{"formula": "Lu2TaReN6", "sg": "#7", "case": "pair: Re Ta", "xc": "a learned potential, in random cells that it relaxed and DFT didn't", "ordering energy by a learned potential, in cells that it relaxed and DFT didn't [meV per atom]": -10}